formula	space group	functional	bulk modulus B_0 [GPa]
Li₂BeI₄	Pnma	r2SCAN+rVV10	19